Calculated properties

At the r2SCAN+rVV10 level, RbBaTaS4 (space group Pnma) shows a shear modulus of 12 GPa and a Young's modulus of 31 GPa.
According to r2SCAN+rVV10, C5H8N2S (space group Cmcm) has an electrons per atom (filled shells, C 2p) of 2.8, a band centre from the valence band top (filled shells, C 2p) of -6.27 eV, an electrons per atom (filled shells, H 1s) of 0.6, a band centre from the valence band top (filled shells, H 1s) of -6.62 eV, an electrons per atom (filled shells, N 2p) of 3.0 and a band centre from the valence band top (filled shells, N 2p) of -6.63 eV.